Formula, Space group, Method, Interband ε2 (0.5 eV), Interband ε2 (0.75 eV), Interband ε2 (1 eV), Interband ε2 (1.25 eV), Interband ε2 (1.5 eV), Interband ε2 (2 eV)
intermetallic TaNb14Mo, P4/mmm, r²SCAN, 29, 10, 9.0, 12, 15, 19
La4IrTeSe2, P2/m, r2SCAN+rVV10, 30, 15, 7.9, 4.9, 4.8, 3.4
barium tungsten nitride Ba2W2N5, C2/m, r²SCAN, 0.34, 1.1, 1.3, 1.8, 1.9, 4.2
MoCr3Ga2C2, P3m1, r²SCAN, 19, 34, 42, 40, 26, 22